Within DFT-HSE06, tetragonal Yb$_{4}$Si$_{2}$O$_{7}$S$_{3}$ (space group #141) is found to have a magnitude of the largest Yb magnetic moment within atomic spheres of 0.99 Bohr magnetons. monoclinic Tl$_{3}$BiSc$_{2}$Te$_{6}$ (space group #12) was studied in r2SCAN+rVV10, where its magnitude of the Sc quadrupole coupling constant equals 0.818 MHz and its highest ν$_{NQR}$(Sc) equals 0.163 MHz. K2 O6 Ru1 Sc1 (space group No. 225) was studied in MS0, where its calculated band gap E$_{g}$ equals 0.00 eV. tetragonal Ta$_{6}$VMo (space group #139) was studied in DFT-r2SCAN, where its G equals 73.2 GPa, its elastic modulus equals 196 GPa, its Poisson coefficient equals 0.34, its theoretical density equals 14.8 g/cm^3, its bulk modulus under hydrostatic loading equals 199 GPa and its A$_{U}$ equals 0.03. Within DFT-r2SCAN, trigonal Y$_{2}$VGa$_{6}$ (space group #164) is found to have a per-atom electron population of the occupied Ga(4p) states of 2.1 and an occupied Ga 4p band centre relative to E$_{F}$ of -3.47 eV. Within DFT-r2SCAN, monoclinic Ca$_{4}$NiPt (space group #15) is found to have a Ca 3d projected DOS at the Fermi level (states/eV per Ca atom) of 0.34, a Ni 3d projected DOS at the Fermi level (states/eV per Ni atom) of 0.28 and a Pt 5d projected DOS at the Fermi level (states/eV per Pt atom) of 0.079. Within r2SCAN+SOC, HgCoNpO6 (space group P-31c) is found to have a r2SCAN gap with SOC of 0.00 eV. orthorhombic CdSn$_{2}$S$_{3}$ (space group #44) was studied in r2SCAN+rVV10, where its average electron effective mass equals 0.28 m0.